r2SCAN+rVV10 run on F36Mo3O4Sb4W (P1, #1) finished: unit cell volume = 679.2 Å³, number of formula units Z = 1